Calculations on Rb3 S1 Se2 (P-62m) with r²SCAN+rVV10 yield a heat capacity at 50 K and constant volume of 87.6 J/(mol K), a heat capacity at 100 K and constant volume of 123.6 J/(mol K), a heat capacity at 200 K and constant volume of 140.4 J/(mol K), a heat capacity at 298 K and constant volume of 145.2 J/(mol K), a heat capacity at 600 K and constant volume of 148.2 J/(mol K) and a heat capacity at 1000 K and constant volume of 149.4 J/(mol K).

Calculations on AgZnAsO4 (I-4) with DFT-r2SCAN yield a heat capacity at 50 K and constant volume of 41.3 J/(mol K), a heat capacity at 100 K and constant volume of 73.5 J/(mol K), a heat capacity at 200 K and constant volume of 112.7 J/(mol K), a heat capacity at 298 K and constant volume of 134.4 J/(mol K), a heat capacity at 600 K and constant volume of 161.0 J/(mol K) and a heat capacity at 1000 K and constant volume of 169.4 J/(mol K).

Calculations on spinel Zr$_3$N$_4$ with DFT-r2SCAN yield a heat capacity at 50 K and constant volume of 17.5 J/(mol K), a heat capacity at 100 K and constant volume of 51.1 J/(mol K), a heat capacity at 200 K and constant volume of 105.0 J/(mol K), a heat capacity at 298 K and constant volume of 133.7 J/(mol K), a heat capacity at 600 K and constant volume of 161.7 J/(mol K) and a heat capacity at 1000 K and constant volume of 170.1 J/(mol K).

Calculations on loellingite FeAs$_2$ with DFT-r2SCAN yield a heat capacity at 50 K and constant volume of 9.0 J/(mol K), a heat capacity at 100 K and constant volume of 34.2 J/(mol K), a heat capacity at 200 K and constant volume of 59.4 J/(mol K), a heat capacity at 298 K and constant volume of 67.2 J/(mol K), a heat capacity at 600 K and constant volume of 72.9 J/(mol K) and a heat capacity at 1000 K and constant volume of 74.1 J/(mol K). Measurements on it find a heat capacity of 74.1 J/(mol K) (323 K).

Calculations on O7 Si2 Y2 (P2$_1$/m) with DFT-r2SCAN yield a heat capacity at 50 K and constant volume of 22 J/(mol K), a heat capacity at 100 K and constant volume of 74 J/(mol K), a heat capacity at 200 K and constant volume of 146 J/(mol K), a heat capacity at 298 K and constant volume of 188 J/(mol K), a heat capacity at 600 K and constant volume of 242 J/(mol K) and a heat capacity at 1000 K and constant volume of 262 J/(mol K).

Calculations on double perovskite Ca$_2$InSbO$_6$ with DFT-r2SCAN yield a heat capacity at 50 K and constant volume of 26 J/(mol K), a heat capacity at 100 K and constant volume of 82 J/(mol K), a heat capacity at 200 K and constant volume of 158 J/(mol K), a heat capacity at 298 K and constant volume of 196 J/(mol K), a heat capacity at 600 K and constant volume of 233 J/(mol K) and a heat capacity at 1000 K and constant volume of 243 J/(mol K).

Calculations on Fe4 Se3 Te1 (Amm2) with r²SCAN+rVV10 yield a heat capacity at 50 K and constant volume of 61.6 J/(mol K), a heat capacity at 100 K and constant volume of 126.4 J/(mol K), a heat capacity at 200 K and constant volume of 174.4 J/(mol K), a heat capacity at 298 K and constant volume of 187.2 J/(mol K), a heat capacity at 600 K and constant volume of 196.8 J/(mol K) and a heat capacity at 1000 K and constant volume of 198.4 J/(mol K).

Calculations on Ir3 Si2 (P-3m1) with DFT-r2SCAN yield a heat capacity at 50 K and constant volume of 27.5 J/(mol K), a heat capacity at 100 K and constant volume of 63.0 J/(mol K), a heat capacity at 200 K and constant volume of 98.0 J/(mol K), a heat capacity at 298 K and constant volume of 110.5 J/(mol K), a heat capacity at 600 K and constant volume of 121.0 J/(mol K) and a heat capacity at 1000 K and constant volume of 123.5 J/(mol K).

Calculations on Mn2TiS4 (Cm) with DFT-r2SCAN yield a heat capacity at 50 K and constant volume of 36.4 J/(mol K), a heat capacity at 100 K and constant volume of 93.8 J/(mol K), a heat capacity at 200 K and constant volume of 144.9 J/(mol K), a heat capacity at 298 K and constant volume of 159.6 J/(mol K), a heat capacity at 600 K and constant volume of 170.8 J/(mol K) and a heat capacity at 1000 K and constant volume of 172.9 J/(mol K).

Calculations on O4 Ti1 Zr1 (P2/c) with DFT-r2SCAN yield a heat capacity at 50 K and constant volume of 9.0 J/(mol K), a heat capacity at 100 K and constant volume of 36.0 J/(mol K), a heat capacity at 200 K and constant volume of 83.4 J/(mol K), a heat capacity at 298 K and constant volume of 109.8 J/(mol K), a heat capacity at 600 K and constant volume of 137.4 J/(mol K) and a heat capacity at 1000 K and constant volume of 145.2 J/(mol K). In the lab, O4 Ti1 Zr1 (Pbcn) shows a heat capacity of 114 J/(mol K) (298 K).

Calculations on As2 Ni2 Sr1 (I4/mmm) with DFT-r2SCAN yield a heat capacity at 50 K and constant volume of 45.5 J/(mol K), a heat capacity at 100 K and constant volume of 86.0 J/(mol K), a heat capacity at 200 K and constant volume of 112.0 J/(mol K), a heat capacity at 298 K and constant volume of 119.0 J/(mol K), a heat capacity at 600 K and constant volume of 123.0 J/(mol K) and a heat capacity at 1000 K and constant volume of 124.0 J/(mol K).

Calculations on O6 Pb1 Ti2 (C2/m) with DFT-r2SCAN yield a heat capacity at 50 K and constant volume of 24.3 J/(mol K), a heat capacity at 100 K and constant volume of 67.5 J/(mol K), a heat capacity at 200 K and constant volume of 135.0 J/(mol K), a heat capacity at 298 K and constant volume of 171.0 J/(mol K), a heat capacity at 600 K and constant volume of 207.9 J/(mol K) and a heat capacity at 1000 K and constant volume of 217.8 J/(mol K).

With r²SCAN+rVV10, we obtain for Pd1 S2 (C2/m) a heat capacity at 50 K and constant volume of 16.2 J/(mol K), a heat capacity at 100 K and constant volume of 35.7 J/(mol K), a heat capacity at 200 K and constant volume of 58.2 J/(mol K), a heat capacity at 298 K and constant volume of 66.3 J/(mol K), a heat capacity at 600 K and constant volume of 72.6 J/(mol K) and a heat capacity at 1000 K and constant volume of 74.1 J/(mol K). In experiments on Pd1 S2 (Pbca), the heat capacity is 15.748 cal/(mol K) (298 K).

Calculations on Rb2BeF4 (Pnma) with DFT-r2SCAN yield a heat capacity at 50 K and constant volume of 54.6 J/(mol K), a heat capacity at 100 K and constant volume of 93.1 J/(mol K), a heat capacity at 200 K and constant volume of 126.7 J/(mol K), a heat capacity at 298 K and constant volume of 143.5 J/(mol K), a heat capacity at 600 K and constant volume of 163.8 J/(mol K) and a heat capacity at 1000 K and constant volume of 170.1 J/(mol K).

Calculations on F7 Sc1 Sn1 (P2$_1$/c) with DFT-r2SCAN yield a heat capacity at 50 K and constant volume of 31.5 J/(mol K), a heat capacity at 100 K and constant volume of 87.3 J/(mol K), a heat capacity at 200 K and constant volume of 154.8 J/(mol K), a heat capacity at 298 K and constant volume of 184.5 J/(mol K), a heat capacity at 600 K and constant volume of 212.4 J/(mol K) and a heat capacity at 1000 K and constant volume of 220.5 J/(mol K).

With r²SCAN+rVV10, we obtain for pilsenite (Bi$_4$Te$_3$) a heat capacity at 50 K and constant volume of 114.8 J/(mol K), a heat capacity at 100 K and constant volume of 155.4 J/(mol K), a heat capacity at 200 K and constant volume of 169.4 J/(mol K), a heat capacity at 298 K and constant volume of 172.2 J/(mol K), a heat capacity at 600 K and constant volume of 174.3 J/(mol K) and a heat capacity at 1000 K and constant volume of 174.3 J/(mol K).